Simulation summary

compound, symmetry, method, result
Tl4Pu3TiS8, R-3m, r²SCAN+rVV10, me* (∥ ab) 9.5 mₑ; c-axis electron effective mass 9.5 mₑ
SmEuCuS3, Pnma, r²SCAN, me* along b 0.52 mₑ; electron effective mass along the a axis 1.5 mₑ; c-axis electron effective mass 1.6 mₑ
intermetallic Cs2NaLuBi2, #72, r²SCAN+rVV10, c-axis electron effective mass 0.18 mₑ; me* along b 0.27 mₑ; electron effective mass along the a axis 0.29 mₑ
NH4NaLi2(SO4)2, #5, r²SCAN, electron m* at 13° relative to the a–b plane normal 0.58 mₑ; me* along b 0.60 mₑ; conduction-band effective mass at 13° from the a axis 0.65 mₑ
Tl4Dy3BiS8 (thallium dysprosium bismuth sulfide), #166, r²SCAN+rVV10, me* (∥ ab) 0.44 mₑ; c-axis electron effective mass 0.35 mₑ
BaSr2Y2Cu2PtO10, #8, r²SCAN, me* along b 4.8 mₑ; electron effective mass along the a axis 21 mₑ
Sr2HfSe4, Pbam, r²SCAN+rVV10, c-axis electron effective mass 0.23 mₑ; electron effective mass along the a axis 1.8 mₑ; me* along b 3.2 mₑ
Rb2K3AgBr6 (rubidium potassium silver bromide), #12, r²SCAN+rVV10, electron effective mass along a direction 6° from [001] 0.40 mₑ; effective mass of electrons at an angle of 6° to the normal of the (100) plane 0.42 mₑ; me* along b 0.45 mₑ
Na3Mg2UTe6 (sodium magnesium uranium telluride), #12, r²SCAN+rVV10, me* along b 3.5 mₑ; conduction-band effective mass at 6° from the a axis 5.0 mₑ; electron m* at 6° relative to the a–b plane normal 6.8 mₑ
Cs4AsBr, #15, r²SCAN+rVV10, electron effective mass at 3° from [10−1] 0.24 mₑ; me* along b 0.25 mₑ; electron m* at 21° relative to the a–b plane normal 0.32 mₑ
alumohydrocalcite (CaAl2(CO3)2(OH)4·4H2O), -, r²SCAN+rVV10, conduction-band effective mass at 10° from the a axis 0.60 mₑ; electron m* at 11° relative to the a–b plane normal 0.63 mₑ; electron effective mass at 4° from the normal to the ac plane 0.95 mₑ
K2Mn3V2O8(CO3), #176, r²SCAN+U, me* (∥ ab) 5.7 mₑ
LiLa4NiO8, Cmmm, r²SCAN+U, electron effective mass along the a axis 36 mₑ
RbNaZrO3 (rubidium sodium zirconium oxide), #15, r²SCAN, me* along b 0.47 mₑ; effective mass of electrons in the [101] direction 0.56 mₑ; electron effective mass at 3° from [10−1] 0.59 mₑ
strontium metavanadate, #162, r²SCAN, me* (∥ ab) 1.2 mₑ
SrVF6 (strontium vanadium fluoride), #2, r²SCAN+U, electron effective mass at 9° from [10−1] 6.5 mₑ; electron effective mass at 19° from [101] 8.2 mₑ; effective mass of electrons at an angle of 11° to the crystallographic b axis 12 mₑ
Sr2CaAlO4F, #69, r²SCAN, electron effective mass along the a axis 0.44 mₑ; me* along b 0.44 mₑ; c-axis electron effective mass 0.45 mₑ
CoGa2IO8, #65, r²SCAN, electron effective mass along the a axis 0.44 mₑ; me* along b 0.52 mₑ; c-axis electron effective mass 0.61 mₑ
LiMoO2, R-3m, r²SCAN+U, me* (∥ ab) 1.9 mₑ; c-axis electron effective mass 5.3 mₑ
Cs2Sr2PuO6 (cesium strontium plutonium oxide), #12, r²SCAN, electron effective mass along the a axis 11 mₑ; me* along b 14 mₑ; conduction-band effective mass normal to the (001) plane 39 mₑ
iodyl fluoride, #19, r²SCAN+rVV10, c-axis electron effective mass 1.0 mₑ; me* along b 1.1 mₑ; electron effective mass along the a axis 2.3 mₑ
GdLuCu2O2Te2, P4mm, r²SCAN, me* (∥ ab) 3.1 mₑ; c-axis electron effective mass 1.3 mₑ
RbGdSe4 (rubidium gadolinium selenide), #125, r²SCAN+rVV10, me* (∥ ab) 0.38 mₑ; c-axis electron effective mass 3.7 mₑ
Bi2RuO5 (bismuth ruthenium oxide), #14, r²SCAN, effective mass of electrons at an angle of 5° to the normal of the (100) plane 3.1 mₑ; electron effective mass along a direction 5° from [001] 7.1 mₑ; me* along b 28 mₑ
Cu3TaTeSe3, R3m, r²SCAN, me* (∥ ab) 1.1 mₑ; c-axis electron effective mass 1.1 mₑ
C6H8N6, #15, r²SCAN+rVV10, me* along b 2.6 mₑ; effective electron mass along a* 3.6 mₑ; c-axis electron effective mass 22 mₑ
C10H12INO6S, P1, r²SCAN+rVV10, effective mass of electrons at an angle of 11° to the normal of the (100) plane 2.3 mₑ; effective mass of electrons at an angle of 7° to the crystallographic b axis 11 mₑ
C12H11N3O4, #4, r²SCAN+rVV10, me* along b 1.4 mₑ; conduction-band effective mass at 9° from the a axis 24 mₑ
Rb3Zn2VF9 (rubidium zinc vanadium fluoride), #164, r²SCAN+U, me* (∥ ab) 0.48 mₑ; c-axis electron effective mass 0.53 mₑ
Tl5Te2Cl, #140, r²SCAN+rVV10, me* (∥ ab) 0.28 mₑ; c-axis electron effective mass 0.24 mₑ
Cs2AuH (cesium gold hydride), #63, r²SCAN+rVV10, c-axis electron effective mass 0.42 mₑ; electron effective mass along the a axis 0.51 mₑ; me* along b 2.6 mₑ
CaTe2O5, #60, r²SCAN, c-axis electron effective mass 0.71 mₑ; me* along b 1.1 mₑ; electron effective mass along the a axis 1.8 mₑ